Computed values

Crystal	Symmetry	Theory	Remark	Result
BaCaMgAsP	Cmc2₁	r2SCAN+rVV10 and r2SCAN	-	average ħω_LO 28 meV
HMgOF	Pmn2₁	HSE06	-	theoretical band gap E_g 7.01 eV
ReBe₂₂	Fd3̄m	r2SCAN	metallic, and in good metals electrons carry most of the heat	B/G ratio 0.86; speed of sound (longitudinal) 10.3 km/s; shear sound velocity 6.96 km/s; average sound velocity 7.60 km/s; Debye temperature 1120 K; minimum lattice contribution to the thermal conductivity 3.3 W/m-K
MgTa₂O₆	Pnma	G₀W₀@r2SCAN (with r2SCAN's spin-orbit coupling added)	-	theoretical lowest direct energy gap at the G0W0 level including spin–orbit interaction 5.54 eV; theoretical energy difference between the lowest direct and fundamental quasiparticle gaps (G₀W₀ including spin–orbit coupling) 0.08 eV